Simulation summary

Pd3Ru2PtSi3 [#38] by GGA-PBE => volume of the conventional unit cell (Z = 2) 260.9 Å³, volume per atom 14.49 Å³
TiPtSe4 [#10] by PBE+D3(BJ) => volume of the conventional unit cell (6 atoms) 124.3 Å³
HgZn2SSe2 [#44] by GGA-PBEsol => volume of the conventional unit cell (Z = 2) 278.8 Å³
ZrSi3O8 [#65] by GGA-PBEsol => volume of the conventional unit cell 217.1 Å³, number of formula units Z 2
TiNb2WCo2 [#107] by r2SCAN meta-GGA => volume of the conventional unit cell 353.3 Å³, number of formula units Z 4
CaFeNiAs2 [#119] by GGA-PBEsol (remark: not the ground state) => volume of the conventional unit cell (10 atoms) 160.9 Å³
Sn2CdSeTe2 [P3m1] by SevenNet-0 (machine-learned potential) => volume of the conventional unit cell (6 atoms) 177.0 Å³
SnSiO3 [Pm-3m] by GGA-PBEsol => volume of the conventional unit cell 49.82 Å³, number of atoms in the cell 5, volume per atom 9.965 Å³